Calculated properties

Compound, Symmetry, Functional, Result
As1 O4 Sb1, I41, DFT (r2SCAN), calculated density 5.57 g/cc; cohesion energy 4.09 eV/atom
BaTaO2N, Pmc21, DFT (r2SCAN), calculated density 8.56 g/cc; formation energy with respect to competing phases 6 meV per atom; cohesion energy 6.75 eV/atom
Li1 Te1, P42/mcm, DFT (r2SCAN), calculated density 4.04 g/cc; formation energy with respect to competing phases 166 meV per atom; cohesion energy 2.65 eV/atom; Fermi-level density of states 0.21 per eV per atom
Y2Cu9Al8, R-3m, DFT (r2SCAN), calculated density 5.73 g/cc; cohesion energy 4.17 eV/atom; Fermi-level density of states 0.38 per eV per atom